First-principles data

crystal	symmetry	method	static dielectric constant
trigonal BaPtSO6	No. 149	PBEsol	10.8
rhombohedral Sc2ZnSnO6	No. 146	PBEsol	17.7